hexagonal VPd3 (P6_3/mmc, No. 194), -0.75% biaxial strain in the (0001) plane
functional: PBEsol
DOS near E_F (about ±0.2 eV): 0.834 states/eV per atom
spin polarization near E_F: 44.11 %
highest spin magnetic moment among all atomic sites: 0.909 Bohr magnetons
magnetocrystalline anisotropy energy E_MCA (positive favors an easy axis): -0.083 meV atom⁻¹
magnetocrystalline anisotropy constant K (K > 0 for an easy axis): -0.952 MJ/m³
orbital magnetic moment of the most magnetic element: -0.002 Bohr magnetons

rhombohedral YNiAl4Sn2 (R-3m, No. 166), on the lattice of YNiAl4Ge2
functional: LDA
DOS near E_F (about ±0.2 eV): 0.216 states/eV per atom

tetragonal Co2TaSi2 (I4/mmm, No. 139)
functional: MS2
DOS near E_F (about ±0.2 eV): 0.402 states/eV per atom

tetragonal Mn3Co4Sn (P4/mmm, No. 123)
functional: SOGGA
DOS near E_F (about ±0.2 eV): 0.658 states/eV per atom
spin polarization near E_F: 96.07 %
highest spin magnetic moment among all atomic sites: 2.952 Bohr magnetons

SmLa2O4Br (P4/mmm)
functional: r2SCAN
DOS near E_F (about ±0.2 eV): 0.614 states/eV per atom
spin polarization near E_F: 100 %
highest spin magnetic moment among all atomic sites: 5.001 Bohr magnetons

orthorhombic TiPd3 (Pmmn, No. 59)
functional: SOGGA
remark: doubtful: the average over energy may be far from the value at the Fermi level itself, and can even change the other way
DOS near E_F (about ±0.2 eV): 0.485 states/eV per atom

Cu3Sb (Pm-3m)
functional: r2SCAN
DOS near E_F (about ±0.2 eV): 0.265 states/eV per atom
⟨v_F⟩: 10.41 10⁵ m/s

tetragonal Zr3Au (P4/mmm, No. 123), on the lattice of Nb3Au
functional: HSE06
DOS near E_F (about ±0.2 eV): 0.997 states/eV per atom
⟨v_F⟩: 3.596 10⁵ m/s

AlPd2Cu (P4/mmm)
functional: r2SCAN
DOS near E_F (about ±0.2 eV): 0.193 states/eV per atom
⟨v_F⟩: 6.971 10⁵ m/s
isotropic shear modulus μ (Hill approximation): 74.10 GPa
E_Hill: 194.9 GPa
elastic stiffness c11: 257.0 GPa
elastic stiffness c12: 126.3 GPa

NbRu2 (P63/mmc)
functional: HSE06
DOS near E_F (about ±0.2 eV): 0.738 states/eV per atom

rock-salt InP, -2.25% uniaxial strain along [111], other dimensions held
functional: M06-SX
DOS near E_F (about ±0.2 eV): 0.359 states/eV per atom
⟨v_F⟩: 8.637 10⁵ m/s
total energy per atom referenced to zero strain: 5.301 meV atom⁻¹
σ (uniaxial, tension positive): -3.216 GPa

PdSe (P63mc)
functional: LDA (VWN)
DOS near E_F (about ±0.2 eV): 0.857 states/eV per atom
⟨v_F⟩: 4.619 10⁵ m/s

TaSb2 (P4/nmm)
functional: TPSS
DOS near E_F (about ±0.2 eV): 0.565 states/eV per atom

tetragonal LaNiCuSi2 (P4/nmm, No. 129), +1% biaxial strain in the (001) plane
functional: PBEsol
DOS near E_F (about ±0.2 eV): 0.409 states/eV per atom
total energy per atom referenced to zero strain: 1.900 meV atom⁻¹
direction-averaged in-plane stress σ_ip (positive for tension): 1.853 GPa

orthorhombic ScZnGaGe (Pmmm, No. 47)
functional: LDA
DOS near E_F (about ±0.2 eV): 0.396 states/eV per atom
⟨v_F⟩: 6.640 10⁵ m/s

monoclinic Ca3YZr2N6(010) (C2/m, No. 12), 5.0 Å film
functional: HISS
DOS near E_F (about ±0.2 eV): 0.288 states/eV per atom